DFT results

Calculations on NaY3Sc4Si3Te in P4/nmm with r²SCAN yield a shear modulus G of 40 GPa and a modulus of elasticity in tension of 98 GPa.

Calculations on Ta8CoSi3 in Cmme with r²SCAN yield a shear modulus G of 122 GPa and a modulus of elasticity in tension of 311 GPa.

Calculations on MgHg2Cd2Se5 in I-4m2 with r2SCAN+rVV10 yield a shear modulus G of 14 GPa and a modulus of elasticity in tension of 39 GPa.

Calculations on C10H18N2O7 in Pc with r2SCAN+rVV10 yield a shear modulus G of 10.9 GPa, a modulus of elasticity in tension of 28.1 GPa, a lateral contraction ratio ν of 0.29, a density of 1.65 g/cc, a hydrostatic bulk modulus of 22.7 GPa and a universal elastic anisotropy (A_U) of 0.38.

Calculations on B3 CaTe with r2SCAN+rVV10 yield a shear modulus G of 3.5 GPa and a modulus of elasticity in tension of 10.2 GPa.

With r²SCAN, we obtain for Na8Mg2In4SnGeTeSe4S11 in P1 a shear modulus G of 10 GPa and a modulus of elasticity in tension of 26 GPa.

Calculations on BaZnSe2 in Pnma with r2SCAN+rVV10 yield a shear modulus G of 18.3 GPa, a modulus of elasticity in tension of 47.9 GPa, a lateral contraction ratio ν of 0.31, a density of 5.17 g/cc, a hydrostatic bulk modulus of 41.2 GPa and a universal elastic anisotropy (A_U) of 0.68.

With r²SCAN, we obtain for Sr6Pt2Ag in P-31m a shear modulus G of 10.9 GPa, a modulus of elasticity in tension of 28.4 GPa, a lateral contraction ratio ν of 0.30, a density of 4.74 g/cc, a hydrostatic bulk modulus of 24.2 GPa and a universal elastic anisotropy (A_U) of 0.02.

Calculations on C20H14MnO10 in P-1 with r2SCAN+rVV10 yield a shear modulus G of 9.6 GPa, a modulus of elasticity in tension of 25.1 GPa, a lateral contraction ratio ν of 0.30, a density of 1.86 g/cc, a hydrostatic bulk modulus of 18.3 GPa and a universal elastic anisotropy (A_U) of 5.8.

With r²SCAN, we obtain for MnBe12 in I4/mmm a shear modulus G of 131 GPa, a modulus of elasticity in tension of 286 GPa, a lateral contraction ratio ν of 0.09, a density of 2.53 g/cc, a hydrostatic bulk modulus of 117 GPa and a universal elastic anisotropy (A_U) of 0.17. When MnBe12 (I4/mmm) is measured, the density is 2.403 g/cm³ (X-ray density).

Calculations on Zr4Zn2N in Fd-3m with r²SCAN yield a shear modulus G of 55.7 GPa, a modulus of elasticity in tension of 147 GPa, a lateral contraction ratio ν of 0.32, a density of 7.03 g/cc, a hydrostatic bulk modulus of 136 GPa and a universal elastic anisotropy (A_U) of 0.13.

With r²SCAN, we obtain for InGaTeO6 in P-31c a shear modulus G of 83.6 GPa, a modulus of elasticity in tension of 217 GPa, a lateral contraction ratio ν of 0.29, a density of 6.59 g/cc, a hydrostatic bulk modulus of 171 GPa and a universal elastic anisotropy (A_U) of 0.17.

With r²SCAN, we obtain for ZnBe2Si3N6 in Pm a shear modulus G of 156 GPa and a modulus of elasticity in tension of 382 GPa.

With r2SCAN+rVV10, we obtain for C9H15ClN2O3 in P21 a shear modulus G of 4.6 GPa, a modulus of elasticity in tension of 12.5 GPa, a lateral contraction ratio ν of 0.37, a density of 1.40 g/cc, a hydrostatic bulk modulus of 14.8 GPa and a universal elastic anisotropy (A_U) of 3.8.

With r²SCAN, we obtain for Ti3TaGa2C2 in P3m1 a shear modulus G of 122 GPa, a modulus of elasticity in tension of 295 GPa, a lateral contraction ratio ν of 0.20, a density of 7.39 g/cc, a hydrostatic bulk modulus of 166 GPa and a universal elastic anisotropy (A_U) of 0.05.

With r²SCAN, we obtain for Y2AgGe in Amm2 a shear modulus G of 44.5 GPa, a modulus of elasticity in tension of 112 GPa, a lateral contraction ratio ν of 0.26, a density of 6.16 g/cc, a hydrostatic bulk modulus of 76.0 GPa and a universal elastic anisotropy (A_U) of 0.37.

With r²SCAN, we obtain for Sc3CuGe3 in C2/m a shear modulus G of 64.8 GPa, a modulus of elasticity in tension of 160 GPa, a lateral contraction ratio ν of 0.24, a density of 5.52 g/cc, a hydrostatic bulk modulus of 102 GPa and a universal elastic anisotropy (A_U) of 0.10.

Calculations on Sc3Au3Sb4 in I-43d with r²SCAN yield a shear modulus G of 35.1 GPa, a modulus of elasticity in tension of 93.1 GPa, a lateral contraction ratio ν of 0.33, a density of 9.01 g/cc, a hydrostatic bulk modulus of 90.1 GPa and a universal elastic anisotropy (A_U) of 0.06.

Calculations on AgCd2AlSe2S2 in Cm with r2SCAN+rVV10 yield a shear modulus G of 15 GPa and a modulus of elasticity in tension of 41 GPa.

Calculations on Ti3NbGa2N2 in P3m1 with r²SCAN yield a shear modulus G of 114 GPa, a modulus of elasticity in tension of 281 GPa, a lateral contraction ratio ν of 0.24, a density of 6.37 g/cc, a hydrostatic bulk modulus of 179 GPa and a universal elastic anisotropy (A_U) of 0.09.

Calculations on Sc2S3 in P21/m with r2SCAN+rVV10 yield a shear modulus G of 42 GPa and a modulus of elasticity in tension of 104 GPa.

With r²SCAN, we obtain for Tb2FeSi2 in C2/m a shear modulus G of 64.8 GPa, a modulus of elasticity in tension of 158 GPa, a lateral contraction ratio ν of 0.22, a density of 7.30 g/cc, a hydrostatic bulk modulus of 91.8 GPa and a universal elastic anisotropy (A_U) of 0.20.

Calculations on Tl3CrS3 in P21/m with r2SCAN+rVV10 yield a shear modulus G of 18.3 GPa, a modulus of elasticity in tension of 46.7 GPa, a lateral contraction ratio ν of 0.27, a density of 7.55 g/cc, a hydrostatic bulk modulus of 33.6 GPa and a universal elastic anisotropy (A_U) of 1.5.

With r2SCAN+rVV10, we obtain for Zn2In2Se5 in R3m a shear modulus G of 19.9 GPa, a modulus of elasticity in tension of 52.9 GPa, a lateral contraction ratio ν of 0.33, a density of 5.55 g/cc, a hydrostatic bulk modulus of 51.9 GPa and a universal elastic anisotropy (A_U) of 0.71.

With r²SCAN, we obtain for LaRuGa in P4/nmm a shear modulus G of 26.6 GPa, a modulus of elasticity in tension of 69.9 GPa, a lateral contraction ratio ν of 0.31, a density of 7.47 g/cc, a hydrostatic bulk modulus of 56.6 GPa and a universal elastic anisotropy (A_U) of 4.9.

Calculations on CsCl-type KCl with r2SCAN+rVV10 yield a shear modulus G of 14.7 GPa, a modulus of elasticity in tension of 36.9 GPa, a lateral contraction ratio ν of 0.26, a density of 2.38 g/cc, a hydrostatic bulk modulus of 25.3 GPa and a universal elastic anisotropy (A_U) of 0.95. Experimentally, it has a bulk modulus of 28.7 GPa (B2, powder, isothermal, high-pressure phase, extrapolated to zero pressure, derivative assumed 4, static compression). Experimentally, KCl (Fm-3m) has a Young's modulus of 24 GPa (single crystal, 298 K, forged) and a density of 1.99 g/cm³ (300 K). Experimentally, KCl (cubic, Fm-3m) has a Poisson's ratio of 0.27 (polycrystal, 293 K). Experimentally, KCl (rock salt, Fm-3m) has a shear modulus of 9.5 GPa (295 K, Hill average from single-crystal elastic constants, ultrasonic pulse).

Calculations on MgHf2Sn in P4/mmm with r²SCAN yield a shear modulus G of 55.7 GPa, a modulus of elasticity in tension of 140 GPa, a lateral contraction ratio ν of 0.26, a density of 9.82 g/cc, a hydrostatic bulk modulus of 97.2 GPa and a universal elastic anisotropy (A_U) of 0.84.

Calculations on Zn2SiO4 in Imma with r²SCAN yield a shear modulus G of 35 GPa and a modulus of elasticity in tension of 93 GPa.

With r²SCAN, we obtain for ScZrGa4 in Immm a shear modulus G of 54.7 GPa, a modulus of elasticity in tension of 139 GPa, a lateral contraction ratio ν of 0.27, a density of 6.59 g/cc, a hydrostatic bulk modulus of 98.4 GPa and a universal elastic anisotropy (A_U) of 2.2.

With r2SCAN+rVV10, we obtain for TlCu(CO3)(OH) in P63/m a shear modulus G of 18.3 GPa, a modulus of elasticity in tension of 46.5 GPa, a lateral contraction ratio ν of 0.27, a density of 5.64 g/cc, a hydrostatic bulk modulus of 32.3 GPa and a universal elastic anisotropy (A_U) of 0.29.

With r2SCAN+rVV10, we obtain for YSb2 in Cmce a shear modulus G of 34.8 GPa, a modulus of elasticity in tension of 88.7 GPa, a lateral contraction ratio ν of 0.27, a density of 6.67 g/cc, a hydrostatic bulk modulus of 64.1 GPa and a universal elastic anisotropy (A_U) of 0.71.

Calculations on Ru3Rh7 in C2/m with r²SCAN yield a shear modulus G of 181 GPa and a modulus of elasticity in tension of 452 GPa.